{"formula": "KBe2BO3F2", "sg": "R-3c", "case": "+6.75% shear strain between [11-20] and [0001]", "xc": "PBEsol", "energy relative to the unstrained cell [meV/atom]": 3.291, "shear stress [GPa]": 1.301}
{"formula": "tetragonal PtCoCu6", "sg": "P4/mmm, tetragonal", "case": "(001)-plane biaxial strain: +2.4%", "xc": "PET-OMat-S (machine-learned potential)", "energy relative to the unstrained cell [meV/atom]": 4.047, "mean in-plane stress, positive in tension [GPa]": 1.982}
{"formula": "tetragonal Ga5PAs4", "sg": "I-4m2, tetragonal", "case": "(001)-plane biaxial strain: -1.6%", "xc": "PET-MAD-S 1.6 (machine-learned potential)", "energy relative to the unstrained cell [meV/atom]": 3.987, "mean in-plane stress, positive in tension [GPa]": -1.823}
{"formula": "B1 barium sulfide", "case": "(111)-plane biaxial strain: +0.8%", "xc": "PBEsol", "energy relative to the unstrained cell [meV/atom]": 0.828, "mean in-plane stress, positive in tension [GPa]": 0.564}
{"formula": "rhombohedral AlSiP", "sg": "R3m, rhombohedral", "case": "(11-20)-plane biaxial strain: +1.5%", "xc": "LDA", "energy relative to the unstrained cell [meV/atom]": 5.250, "mean in-plane stress, positive in tension [GPa]": 2.728}
{"formula": "tetragonal Ti2Co3Al", "sg": "P4/mmm, tetragonal", "case": "(001) biaxial strain, ε∥ = -2.25%, ε⊥ = 0", "xc": "MACE-MPA-0 (machine-learned potential)", "energy relative to the unstrained cell [meV/atom]": 16.07, "mean in-plane stress, positive in tension [GPa]": -9.385}
{"formula": "GeSi3", "sg": "P-4m2", "case": "+4.5% shear strain between [100] and [001]", "xc": "OFR2", "energy relative to the unstrained cell [meV/atom]": 9.790, "shear stress [GPa]": 3.415}
{"formula": "HgZn2CdSSe3", "sg": "Cm", "case": "-1.5% biaxial strain in the (001) plane", "xc": "Stillinger-Weber (force field)", "energy relative to the unstrained cell [meV/atom]": 3.523, "mean in-plane stress, positive in tension [GPa]": -1.532}
{"formula": "rhombohedral CsTcF6", "sg": "R-3m, rhombohedral", "case": "(0001)-plane biaxial strain: -3%", "xc": "PET-OMat-S (machine-learned potential)", "energy relative to the unstrained cell [meV/atom]": 2.830, "mean in-plane stress, positive in tension [GPa]": -0.868}
{"formula": "monoclinic magnesium tungstate", "case": "-1% [010] uniaxial strain", "xc": "SCAN", "energy relative to the unstrained cell [meV/atom]": 0.714, "uniaxial stress, positive in tension [GPa]": -1.918}
{"formula": "rock-salt InN", "sg": "Fm-3m", "case": "-1% uniaxial strain along [111]", "xc": "TM", "energy relative to the unstrained cell [meV/atom]": 1.318, "uniaxial stress, positive in tension [GPa]": -3.030}
{"formula": "calcite CaCO3", "sg": "R-3c", "case": "+2.25% biaxial strain in the (10-10) plane, other dimensions held", "xc": "LDA", "energy relative to the unstrained cell [meV/atom]": 7.263, "mean in-plane stress, positive in tension [GPa]": 4.211}
{"formula": "cesium silver bismuth chloride double perovskite", "case": "(001) biaxial strain, ε∥ = -2.4%, ε⊥ = 0", "xc": "PBEsol", "energy relative to the unstrained cell [meV/atom]": 8.603, "mean in-plane stress, positive in tension [GPa]": -2.054}
{"formula": "3R-tungsten disulfide", "case": "[1-100], [11-20] shear strain component = +1.5%", "xc": "rev-vdW-DF2", "energy relative to the unstrained cell [meV/atom]": 1.193, "shear stress [GPa]": 1.414}
{"formula": "LaIn2BiTe4", "sg": "P2/m", "case": "+3.6% biaxial strain in the (001) plane", "xc": "r2SCAN", "energy relative to the unstrained cell [meV/atom]": 12.78, "mean in-plane stress, positive in tension [GPa]": 1.558}
{"formula": "orthorhombic CsRb2MgBr5", "sg": "Immm, orthorhombic", "case": "(100)-plane biaxial strain: +0.75%", "xc": "LDA", "energy relative to the unstrained cell [meV/atom]": 0.569, "mean in-plane stress, positive in tension [GPa]": 0.345}
{"formula": "CaCuO2", "sg": "Cmmm", "case": "+0.5% uniaxial strain along [001]", "xc": "HSE06", "energy relative to the unstrained cell [meV/atom]": 0.186, "uniaxial stress, positive in tension [GPa]": 0.972}
{"formula": "GeS2", "sg": "Fdd2", "case": "+1.6% uniaxial strain along [010]", "xc": "PBEsol", "energy relative to the unstrained cell [meV/atom]": 1.028, "uniaxial stress, positive in tension [GPa]": 0.747}
{"formula": "CdAlSbSe", "sg": "R3m", "case": "-1.2% biaxial strain in the (0001) plane", "xc": "PET-OMat-S (machine-learned potential)", "energy relative to the unstrained cell [meV/atom]": 2.507, "mean in-plane stress, positive in tension [GPa]": -1.120}
{"formula": "rhombohedral MgHg3SeTe3", "sg": "R3m, rhombohedral", "case": "(0001)-plane biaxial strain: -0.8%", "xc": "PET-OMat-S (machine-learned potential)", "energy relative to the unstrained cell [meV/atom]": 0.997, "mean in-plane stress, positive in tension [GPa]": -0.566}
{"formula": "Ti4AlN3 MAX phase", "case": "(10-10)-plane biaxial strain: +3%", "xc": "r2SCAN", "energy relative to the unstrained cell [meV/atom]": 26.82, "mean in-plane stress, positive in tension [GPa]": 12.15}
{"formula": "cubic BaSr3O4", "sg": "Pm-3m, cubic", "case": "(001)-plane biaxial strain: +1%", "xc": "PBEsol", "energy relative to the unstrained cell [meV/atom]": 1.830, "mean in-plane stress, positive in tension [GPa]": 1.754}
{"formula": "trigonal AlSiCN", "sg": "P3m1, trigonal", "case": "(0001)-plane biaxial strain: +1.2%", "xc": "CHGNet 0.3.0+D3(BJ) (machine-learned potential)", "energy relative to the unstrained cell [meV/atom]": 3.414, "mean in-plane stress, positive in tension [GPa]": 4.341}
{"formula": "tetragonal CeScSi", "sg": "I4/mmm, tetragonal", "case": "(001)-plane biaxial strain: -2%", "xc": "SevenNet-0 (machine-learned potential)", "energy relative to the unstrained cell [meV/atom]": 6.392, "mean in-plane stress, positive in tension [GPa]": -2.184}
{"formula": "orthorhombic palladium disulfide", "sg": "Pnnm, orthorhombic", "case": "(100)-plane biaxial strain: +3.6%", "xc": "SevenNet-l3i5 (machine-learned potential)", "energy relative to the unstrained cell [meV/atom]": 18.02, "mean in-plane stress, positive in tension [GPa]": 4.241}
{"formula": "orthorhombic tungsten disilicide", "sg": "Pnma, orthorhombic", "case": "(001)-plane biaxial strain: +0.8%", "xc": "PET-OMat-S (machine-learned potential)", "energy relative to the unstrained cell [meV/atom]": 2.270, "mean in-plane stress, positive in tension [GPa]": 3.111}
{"formula": "monoclinic Ga2Al2N3P", "sg": "Cm, monoclinic", "case": "+2% [001] uniaxial strain", "xc": "PET-OMat-S (machine-learned potential)", "energy relative to the unstrained cell [meV/atom]": 2.857, "uniaxial stress, positive in tension [GPa]": 3.467}
{"formula": "trigonal Ga5AlP4As2", "sg": "P3m1, trigonal", "case": "+1% [11-20] uniaxial strain", "xc": "LDA", "energy relative to the unstrained cell [meV/atom]": 0.807, "uniaxial stress, positive in tension [GPa]": 1.230}
{"formula": "rhombohedral Sc2InAlN4", "sg": "R-3m, rhombohedral", "case": "(0001)-plane biaxial strain: +0.75%", "xc": "PBEsol", "energy relative to the unstrained cell [meV/atom]": 1.721, "mean in-plane stress, positive in tension [GPa]": 3.581}
{"formula": "tetragonal Ta2Co", "sg": "I4/mcm, tetragonal", "case": "(110)-plane biaxial strain: -2%", "xc": "PBEsol", "energy relative to the unstrained cell [meV/atom]": 12.88, "mean in-plane stress, positive in tension [GPa]": -6.988}
{"formula": "Ba2AlGaSn2H2", "sg": "P3m1", "case": "+2.25% uniaxial strain along [0001]", "xc": "PET-OMAD-S (machine-learned potential)", "energy relative to the unstrained cell [meV/atom]": 1.265, "uniaxial stress, positive in tension [GPa]": 0.781}
{"formula": "trigonal InGaSSe", "sg": "P3m1, trigonal", "case": "(0001)-plane biaxial strain: +0.75%", "xc": "r2SCAN+D3(BJ)", "energy relative to the unstrained cell [meV/atom]": 0.855, "mean in-plane stress, positive in tension [GPa]": 0.763}